Within rMS-RPBEl, Zr2Ti2CrN5 (space group I4/mmm) (remark: another spin order may be lower) is found to have a net magnetic moment of 2.66 μB/formula unit.

Within r²SCAN+rVV10, MnGe3Te4 (space group R3m) is found to have a net magnetic moment per formula unit of 0.00 μB.

PtPd3Ni4 (space group #139) was studied in PBEsol+SOC, where its net magnetic moment equals 4.06 μB per formula unit.

NaMn3V4O12 (space group #204) was studied in r²SCAN, where its magnetic moment equals 18.0 μB/formula unit.